[r2SCAN] Mg2YZn3 (space group P4/mmm, tetragonal): Drude plasma energy (mean over directions) = 5.354 eV, Drude plasma energy (in the basal plane) = 5.608 eV, Drude plasma energy (along c) = 4.808 eV, resistivity times mean free path, ρλ (mean over directions) = 13.16 10⁻¹⁶ Ω m², resistivity times mean free path, ρλ (in the basal plane) = 12.22 10⁻¹⁶ Ω m², resistivity times mean free path, ρλ (along c) = 15.56 10⁻¹⁶ Ω m²